Formula	Symmetry	Method	Unit cell volume (Z = 1) [Å³]	Volume per atom [Å³]
RuFe3Ga4	P4/mmm	PET-OMat-S (machine-learned potential)	103.2	12.90